Crystal, Space group, Theory, Result
ZnCdSn3O8, #8, WC, unit cell volume 345.6 Å³; number of atoms in the cell 26
tricalcium tungstate, #148, r2SCAN, "cell volume (hexagonal axes, 60 atoms) 832.2 Å³"
B2GaAl2N5, #119, PBEsol, conventional cell volume 172.9 Å³; number of formula units Z 2
chalcopyrite silver indium selenide, #122, OFR2, unit cell volume 438.7 Å³; number of formula units Z 4